Computed values

Formula  Space group  Functional  Result  expt.
Sr3LaP3  Cc  DFT-r2SCAN  ρ 4.19 g/cc; energy relative to the most stable decomposition products 6 meV/atom; cohesive energy per atom 4.23 eV/atom  -
RbRaBr3  Pnma  DFT-r2SCAN  ρ 4.52 g/cc; energy relative to the most stable decomposition products 23 meV/atom; cohesive energy per atom 3.52 eV/atom  -
RhReAs2Te2  Pc  r2SCAN+rVV10  ρ 9.49 g/cc; energy relative to the most stable decomposition products 19 meV/atom; cohesive energy per atom 4.51 eV/atom  -
Na5Hg3  I4/mcm  DFT-PBE  ρ 5.19 g/cc; energy relative to the most stable decomposition products 10 meV/atom; cohesive energy per atom 0.95 eV/atom; Fermi-level density of states 0.43 per eV per atom  -
MgAl2Te4  R-3m  vdW-DF3-opt2  ρ 4.51 g/cc; energy relative to the most stable decomposition products 32 meV/atom  -
Mg(OH)2  Fdd2  vdW-DF-cx  ρ 2.63 g/cc  Mg(OH)2 (brucite, P-3m1): density 2.34 g/cm³
Ga8AlInAs10  P-4  DFT-PBEsol  ρ 5.123 g/cc; mean nearest-neighbour distance 2.470 Å; a 9.054 Å; lattice constant c 5.728 Å; average bond length from Al to its 4 closest atoms 2.473 Å; average bond length from In to its 4 closest atoms 2.601 Å  -
BaCu2Zn3  Cmcm  DFT-r2SCAN  ρ 6.89 g/cc; energy relative to the most stable decomposition products -27 meV/atom; cohesive energy per atom 2.56 eV/atom; Fermi-level density of states 0.48 per eV per atom  -
TlPaSe3  Pnma  r2SCAN+rVV10  ρ 7.36 g/cc; energy relative to the most stable decomposition products 15 meV/atom; cohesive energy per atom 4.66 eV/atom  -
Bi2Th3O7Se2  P-3m1  DFT-r2SCAN  ρ 9.03 g/cc; energy relative to the most stable decomposition products 23 meV/atom; cohesive energy per atom 6.32 eV/atom  -
LaLu2BiO6  Pmn21  DFT-PBE  ρ 8.83 g/cc; energy relative to the most stable decomposition products 38 meV/atom; cohesive energy per atom 6.27 eV/atom  -
Tl2SeBr4  I4/mmm  r2SCAN+rVV10  ρ 5.67 g/cc; energy relative to the most stable decomposition products 52 meV/atom; cohesive energy per atom 2.48 eV/atom  -
EuCuBeSi2  I-4m2  DFT-PBE  ρ 5.85 g/cc; energy relative to the most stable decomposition products -12 meV/atom; cohesive energy per atom 4.09 eV/atom; Fermi-level density of states 0.52 per eV per atom  -
Cs2Au  I4/mmm  r2SCAN+rVV10  ρ 4.55 g/cc; energy relative to the most stable decomposition products 19 meV/atom; cohesive energy per atom 2.00 eV/atom; Fermi-level density of states 0.58 per eV per atom  -
LaY2GaO6  Cmc21  DFT-r2SCAN  ρ 5.69 g/cc; energy relative to the most stable decomposition products 24 meV/atom; cohesive energy per atom 6.61 eV/atom  -
Ba3In2P4  C2/c  DFT-r2SCAN  ρ 4.65 g/cc; energy relative to the most stable decomposition products -27 meV/atom; cohesive energy per atom 3.74 eV/atom  -
Na3PtAu2In3  P-62m  DFT-PBE  ρ 8.09 g/cc; energy relative to the most stable decomposition products -26 meV/atom; cohesive energy per atom 2.81 eV/atom; Fermi-level density of states 0.27 per eV per atom  -
KCu3Se3  Fmmm  r2SCAN+rVV10  ρ 4.99 g/cc; energy relative to the most stable decomposition products 11 meV/atom; cohesive energy per atom 3.56 eV/atom; Fermi-level density of states 0.47 per eV per atom  -
Tm2CuSb4  P-4m2  DFT-r2SCAN  ρ 8.59 g/cc; energy relative to the most stable decomposition products 27 meV/atom; Fermi-level density of states 0.34 per eV per atom  -
SrCu2O3  Cmmm  r2SCAN+rVV10  ρ 5.60 g/cc; energy relative to the most stable decomposition products 12 meV/atom; cohesive energy per atom 4.71 eV/atom  -
SrPd2Si2  I4/mmm  DFT-PBE  ρ 6.29 g/cc; energy relative to the most stable decomposition products -53 meV/atom; cohesive energy per atom 4.37 eV/atom; Fermi-level density of states 0.59 per eV per atom  -
Ca2BiH2  I4/mmm  DFT-PBEsol  ρ 5.10 g/cc; Fermi-level density of states 0.13 per eV per atom  -
UBeAl  C2/m  DFT-r2SCAN  ρ 9.20 g/cc; energy relative to the most stable decomposition products 152 meV/atom; cohesive energy per atom 4.32 eV/atom; Fermi-level density of states 0.71 per eV per atom  -
Sc2TiCrC4  Immm  DFT-PBE  ρ 4.56 g/cc; cohesive energy per atom 6.57 eV/atom; Fermi-level density of states 0.37 per eV per atom  -
PbBi2F8  C2/m  r2SCAN+rVV10  ρ 8.20 g/cc; energy relative to the most stable decomposition products 36 meV/atom; cohesive energy per atom 4.01 eV/atom  -
CuZnSeBr  Pmmn  r2SCAN+D4  ρ 5.32 g/cc; energy relative to the most stable decomposition products 92 meV/atom  -
CaBC5  C2  DFT-r2SCAN  ρ 2.44 g/cc; energy relative to the most stable decomposition products -9 meV/atom; cohesive energy per atom 6.84 eV/atom; Fermi-level density of states 0.19 per eV per atom  -
Cs2ScBrF4  P4/mmm  r2SCAN+rVV10  ρ 4.28 g/cc; cohesive energy per atom 4.82 eV/atom  -
C14 Laves phase ScRe2  -  DFT-r2SCAN  ρ 13.48 g/cc; energy relative to the most stable decomposition products -175 meV/atom; cohesive energy per atom 6.75 eV/atom; Fermi-level density of states 0.66 per eV per atom  -
AgCrF5  C2/c  DFT-r2SCAN  ρ 4.59 g/cc; cohesive energy per atom 3.88 eV/atom  -
RaGe2Br6  R32  r2SCAN+rVV10  ρ 4.59 g/cc; energy relative to the most stable decomposition products 81 meV/atom; cohesive energy per atom 3.21 eV/atom  -
NiMn12Cl21F5  P1  r2SCAN+U+rVV10  ρ 3.05 g/cc; energy relative to the most stable decomposition products 36 meV/atom  -